Simulation summary

| Compound | Symmetry | Case | Theory | Result |
|---|---|---|---|---|
| C12H6KN4O2S | P21/m | - | r²SCAN+rVV10 | electron effective mass along b 13 m_0; electron effective mass at 19° from c* 16 m_0; electron m* at 19° relative to the a axis 18 m_0 |
| monoclinic sodium dysprosium chloride (Na3DyCl6) | No. 14 | - | r²SCAN+rVV10 | effective mass of holes at 4° to the ab-plane normal 1.7 m_0; valence-band hole effective mass at an angle of 4° to a 7.7 m_0; b-axis hole effective mass 9.7 m_0 |
| orthorhombic hafnium germanide (Hf3Ge4) | No. 63 | - | optB88-vdW | density of states N(E) averaged over approximately E_F ± 0.4 eV 0.382 states/eV per atom |
| RhPdAl2 | P4/mmm | - | r²SCAN | Al-site V_zz -0.24 ×10²¹ V/m²; Al-site field-gradient asymmetry parameter 0.00; magnitude of the Al quadrupole coupling constant 0.860 MHz; highest-frequency Al NQR line 0.258 MHz |
| orthorhombic Mo-Co-Ni compound MoCoNi14 | No. 38 | - | r²SCAN | spontaneous magnetization 0.64 T; P(E_F) -66 % |
| rhombohedral ordered In0.2Al0.8N | No. 166 | - | r²SCAN | V/N 9 Å³ per atom |
| YMg2Rh3 | P-3m1 | - | r²SCAN | unscreened Drude ħω_p 4.48 eV; smallest principal Drude plasma energy ħω_p 4.36 eV; lowest plasmon energy ħω_pl 12.87 eV; −ε′/ε″ (633 nm) 0.24; solar absorptance of an opaque sample 37 %; daylight transmittance of a 10 nm film 28 % |
| trigonal ordered MgSe0.5S0.5 | No. 156 | - | r²SCAN | Fröhlich coupling constant α for electrons 0.834; conduction-band polaron binding energy 40 meV; polaron-renormalized electron effective mass 0.29 m_0; α_h 2.08; hole polaron binding energy 101 meV; polaron mass for holes 3.0 m_0 |
| trigonal calcium zirconium oxide (CaZrO) | No. 156 | - | r²SCAN | D_calc 4.61 g/cc; energy relative to the most stable decomposition products 177 meV atom⁻¹; E_coh 5.51 eV atom⁻¹; N(E_F) 0.27 per eV per atom |
| rhombohedral zinc hafnium oxide (ZnHfO3) | No. 167 | electron carriers | r²SCAN + spin-orbit coupling | (S²σ/τ)_max at room temperature 2.7 ×10¹⁰ W/(m K² s); (S²σ/τ)_max at T = 600 K 7.3 ×10¹⁰ W/(m K² s); (S²σ/τ)_max at T = 900 K 13 ×10¹⁰ W/(m K² s) |
| tetragonal yttrium iridium palladium carbide (Y2IrPdC) | No. 123 | - | r²SCAN | small-sphere absorption in water over the 400–700 nm range 21 μm²/μm³; small-sphere absorption in water over the 700–1350 nm range 8.4 μm²/μm³ |
| monoclinic barium silver scandium selenide (BaAgScSe3) | No. 11 | lanthanum dopant on a barium site | DD-RSH-CAM | (0/1+) thermodynamic transition level above the valence band edge 1.72 eV; (0/1+) thermodynamic transition level below the conduction band edge 0.03 eV |